r²SCAN run on BiLiSi₂O₆ (C2/c, #15) finished: unit cell volume = 466.0 Å³, number of atoms in the cell = 40
r²SCAN+SOC run on IrLiRb₂I₄Br₂ (C2/m, #12) finished: unit cell volume = 715.8 Å³, number of formula units Z = 2
GGA-PBEsol run on CoNi2Pd2Cu3 (P4mm) finished: unit cell volume (8 atoms) = 95.08 Å³, volume per atom = 11.88 Å³
rigid-ion Morse (force field) run on zirconium(IV) silicate (Cmmm, #65) finished: unit cell volume = 126.2 Å³, number of formula units Z = 2
MACE-MPA-0 (machine-learned potential) run on GaNaTe₂ (I4/mcm, #140) finished: unit cell volume = 475.8 Å³, number of atoms in the cell = 16
GGA-PBEsol run on CsNaCl2 (P4/nmm) finished: unit cell volume = 258.1 Å³, number of formula units Z = 2, volume per atom = 32.26 Å³
GGA-PBEsol run on Ti2Ta2Al5Ni (P4mm) finished: unit cell volume = 151.9 Å³, number of formula units Z = 1
GGA-PBEsol run on AlIn₂ (C2/c, #15) finished: unit cell volume (12 atoms) = 275.7 Å³
r²SCAN run on Cu₄Zr₃Ge₂ (P-62m, #189) finished: unit cell volume (9 atoms) = 142.3 Å³, volume per atom = 15.81 Å³
PET-OMat-S (machine-learned potential) run on Pt₅Pd (C2/m, #12) finished: unit cell volume (Z = 2) = 186.5 Å³
r²SCAN run on CuMn₁₂Lu₁₀C₁₈ (I-43m, #217) finished: unit cell volume (Z = 2) = 987.3 Å³
GGA-PBEsol run on 2H-gallium monophosphide finished: unit cell volume (Z = 2) = 80.44 Å³
SevenNet-0 (machine-learned potential) run on Al₂CuTi₂ (R3m, #160) finished: unit cell volume (hexagonal axes) = 238.1 Å³, number of formula units Z = 3, volume per atom = 15.88 Å³
PBE0 run on SrCd2Sb2 (P-3m1) finished: unit cell volume = 153.9 Å³, number of atoms in the cell = 5, volume per atom = 30.79 Å³
GGA-PBEsol run on Ga₅N₃As₂ (C2, #5) finished: unit cell volume (20 atoms) = 301.4 Å³
SevenNet-0 (machine-learned potential) run on Cd₂MgSeTe₂ (Immm, #71) finished: unit cell volume = 318.9 Å³, number of atoms in the cell = 12
GGA-PBE run on Mn₁₂LaB₆ (R-3m, #166) finished: unit cell volume (hexagonal axes) = 602.5 Å³, number of formula units Z = 3, volume per atom = 10.57 Å³
HSE run on Cd6S3SeTe2 (P3m1) finished: unit cell volume = 349.6 Å³, number of formula units Z = 1, volume per atom = 29.14 Å³
r²SCAN run on GaCoCu₂ (P4/mmm, #123) finished: unit cell volume (Z = 1) = 48.08 Å³, volume per atom = 12.02 Å³
r²SCAN+D3(BJ) run on InSbTe₃ (Cmc2₁, #36) finished: unit cell volume (20 atoms) = 651.4 Å³
HSE run on Au₂Cu₂RbK₃Cl₄Br₈ (P-4m2, #115) finished: unit cell volume = 620.8 Å³, number of formula units Z = 1, volume per atom = 31.04 Å³
r²SCAN run on NbK₃O₂SeS (Cm, #8) finished: unit cell volume (Z = 2) = 451.8 Å³
HSE run on AlBr3 (P21/c) (remark: it relaxed far from the starting structure) finished: unit cell volume (Z = 4) = 738.4 Å³
r²SCAN run on ZnPbCs₂Br₆ (P4/mmm, #123) finished: unit cell volume = 362.5 Å³, number of formula units Z = 1